Simulation summary

According to r2SCAN, MnIrPtAl (I-4m2) (remark: metallic, and in good metals electrons carry most of the heat) has a ratio of bulk to shear moduli (K/G) of 2.27, a longitudinal wave speed c_L of 4.99 km/s, a speed of sound (transverse waves) of 2.63 km/s, a mean sound velocity v_m of 2.94 km/s, a Debye temp. of 362 K and a minimum lattice thermal conductivity of 0.98 W/(m K).